{"compound": "F-43m ZnSe(111)A on Pnma SnSe(100)", "method": "r²SCAN+rVV10", "work of separation [J/m²]": 0.402, "shortest nearest-neighbor distance across the interface [angstrom]": 2.73, "interface dipole Δ [eV]": 0.287}
{"compound": "hexagonal TaSi2(10-10) on orthorhombic Ca3AsN(100)", "method": "r²SCAN+rVV10", "remark": "this method failed a lab check: work of separation", "work of separation [J/m²]": 2.53}
{"compound": "TiAl(101) bonded to HfO2(101) (tetragonal zirconia type)", "method": "r²SCAN+rVV10", "remark": "this method failed a lab check: a work of adhesion's change between two substrates", "work of separation [J/m²]": 1.62, "work of adhesion (capped at twice the metal surface energy) [J/m²]": 1.62, "Young–Dupré contact angle [°]": 102}
{"compound": "Fd-3m Si(100) on R-3m NaN3(01-12)", "method": "r²SCAN+rVV10", "work of separation [J/m²]": 0.540, "shortest nearest-neighbor distance across the interface [angstrom]": 1.93, "interface dipole Δ [eV]": 2.37}
{"compound": "CuZn(110) on Ti-ended Ti2AlC(0001) (211 MAX structure)", "method": "r²SCAN+rVV10", "work of separation [J/m²]": 4.01, "work of adhesion (capped at twice the metal surface energy) [J/m²]": 3.23, "Young–Dupré contact angle [°]": 0, "equilibrium interfacial distance d0 [angstrom]": 2.22}
{"compound": "Cu(111) on B-ended Mo2B(001) (CuAl2 structure)", "method": "r²SCAN+rVV10", "work of separation [J/m²]": 3.58, "work of adhesion (capped at twice the metal surface energy) [J/m²]": 3.58, "Young–Dupré contact angle [°]": 22, "equilibrium interfacial distance d0 [angstrom]": 1.57}
{"compound": "W(110) bonded to TiAl-terminated antiperovskite-structured Ti3AlC(001)", "method": "r²SCAN+rVV10", "work of separation [J/m²]": 4.06, "work of adhesion (capped at twice the metal surface energy) [J/m²]": 4.06, "Young–Dupré contact angle [°]": 87.8, "equilibrium interfacial distance d0 [angstrom]": 2.18}
{"compound": "cubic BAs(110) on cubic Ge(110), coincidence cell 2", "method": "r²SCAN+rVV10", "work of separation [J/m²]": 1.99, "shortest nearest-neighbor distance across the interface [angstrom]": 2.03, "interface dipole Δ [eV]": 0.402}
{"compound": "fcc Rh(111) on cubic LaPt2(111)", "method": "r²SCAN+rVV10", "work of separation [J/m²]": 4.01, "shortest nearest-neighbor distance across the interface [angstrom]": 2.36, "contact potential [eV]": 1.72}
{"compound": "C2/m SrBi2O4(100) on Cmc21 Y3GaO6(110)", "method": "r²SCAN+rVV10", "work of separation [J/m²]": 0.54, "shortest nearest-neighbor distance across the interface [angstrom]": 2.44, "interface dipole Δ [eV]": -0.45}
{"compound": "Cu3Au(111) on CaF2(111) (fluorite structure)", "method": "r²SCAN+rVV10", "remark": "this method failed a lab check: a work of adhesion's change between two substrates", "work of separation [J/m²]": 0.41, "work of adhesion (capped at twice the metal surface energy) [J/m²]": 0.41, "Young–Dupré contact angle [°]": 139}
{"compound": "fcc Pt(100) on rock-salt TbTe(100)", "method": "r²SCAN+rVV10", "work of separation [J/m²]": 3.31, "shortest nearest-neighbor distance across the interface [angstrom]": 2.65, "contact potential [eV]": 2.52}
{"compound": "WAg2S4 (2L)", "method": "r²SCAN+rVV10", "remark": "this method failed a lab check: work of separation", "work of separation [J/m²]": 0.221}
{"compound": "cubic Na2Se(111) on trigonal BaMg2Bi2(0001)", "method": "r²SCAN+rVV10", "work of separation [J/m²]": 0.919, "shortest nearest-neighbor distance across the interface [angstrom]": 2.66, "interface dipole Δ [eV]": -1.49}
{"compound": "CuPd(110) bonded to B-type pentoxide-structured Ta2O5(111)", "method": "r²SCAN+rVV10", "remark": "this method failed a lab check: a work of adhesion's change between two substrates", "work of separation [J/m²]": 1.08, "work of adhesion (capped at twice the metal surface energy) [J/m²]": 1.08, "Young–Dupré contact angle [°]": 117}
{"compound": "C15 ZrW2(111) on tetragonal MgF2(101)", "method": "r²SCAN+rVV10", "remark": "this method failed a lab check: work of separation", "work of separation [J/m²]": 1.09}
{"compound": "tetragonal Nb5Te4(110) on tetragonal LaCuOSe(100)", "method": "r²SCAN+rVV10", "remark": "this method failed a lab check: work of separation", "work of separation [J/m²]": 0.61}
{"compound": "cubic TiN(100) on β-Mo2N(001), coincidence cell 2", "method": "r²SCAN+rVV10", "work of separation [J/m²]": 1.85, "shortest nearest-neighbor distance across the interface [angstrom]": 2.17, "contact potential [eV]": -0.900}
{"compound": "cubic Dy2O3(110) on orthorhombic RuSb2(110)", "method": "r²SCAN+rVV10", "work of separation [J/m²]": 0.883, "shortest nearest-neighbor distance across the interface [angstrom]": 2.07, "interface dipole Δ [eV]": -1.74}
{"compound": "cubic NiAl(110) on cubic Rb2Te(110)", "method": "r²SCAN+rVV10", "remark": "this method failed a lab check: work of separation", "work of separation [J/m²]": 0.596}
{"compound": "zircon-type YVO4(100) on rhombohedral KSmS2(0001)", "method": "r²SCAN+rVV10", "work of separation [J/m²]": 0.277, "shortest nearest-neighbor distance across the interface [angstrom]": 2.69, "interface dipole Δ [eV]": 2.23}
{"compound": "Fm-3m TaN(100) on C2/m CuAl(001)", "method": "r²SCAN+rVV10", "work of separation [J/m²]": 2.33, "shortest nearest-neighbor distance across the interface [angstrom]": 1.91, "contact potential [eV]": -0.708}
{"compound": "cubic BaTe(100) on cubic ScPdSb(110)", "method": "r²SCAN+rVV10", "work of separation [J/m²]": 0.75, "shortest nearest-neighbor distance across the interface [angstrom]": 2.89, "interface dipole Δ [eV]": -1.29}
{"compound": "cubic Sc3InN(100) on cubic BAs(110)", "method": "r²SCAN+rVV10", "remark": "this method failed a lab check: work of separation", "work of separation [J/m²]": 2.15}
{"compound": "orthorhombic TiP2S6(110) on hexagonal CaIn2P2(0001)", "method": "r²SCAN+rVV10", "work of separation [J/m²]": 0.863, "shortest nearest-neighbor distance across the interface [angstrom]": 2.50, "interface dipole Δ [eV]": 0.777}
{"compound": "Pm-3m ZrIr3(111) on P63/mmc Tc(0001)", "method": "r²SCAN+rVV10", "work of separation [J/m²]": 5.73, "shortest nearest-neighbor distance across the interface [angstrom]": 2.62, "contact potential [eV]": 0.0791}
{"compound": "Pm-3m VRh3(111) on Fd-3m YPt2(111)", "method": "r²SCAN+rVV10", "work of separation [J/m²]": 4.21, "shortest nearest-neighbor distance across the interface [angstrom]": 2.50, "contact potential [eV]": 1.29}
{"compound": "hexagonal MoN(10-10) on rhombohedral CuAlO2(01-12)", "method": "r²SCAN+rVV10", "remark": "this method failed a lab check: work of separation", "work of separation [J/m²]": 1.88}
{"compound": "orthorhombic V2MoO8(010) on cubic Ge(110)", "method": "r²SCAN+rVV10", "work of separation [J/m²]": 1.54, "shortest nearest-neighbor distance across the interface [angstrom]": 1.80}
{"compound": "Cmcm YSi(001) on P42/n Nb3Si(100)", "method": "r²SCAN+rVV10", "work of separation [J/m²]": 2.72, "shortest nearest-neighbor distance across the interface [angstrom]": 2.52, "contact potential [eV]": -0.62}
{"compound": "cubic TaC(100) on hexagonal Nb2AlC(0001)", "method": "r²SCAN+rVV10", "work of separation [J/m²]": 4.07, "shortest nearest-neighbor distance across the interface [angstrom]": 2.26, "contact potential [eV]": -1.15}
{"compound": "CaCu5-type YCo5(10-10) on tetragonal TiAlN2(001) [rock salt (100)]", "method": "r²SCAN+rVV10", "work of separation [J/m²]": 3.17, "shortest nearest-neighbor distance across the interface [angstrom]": 1.97, "contact potential [eV]": 3.24}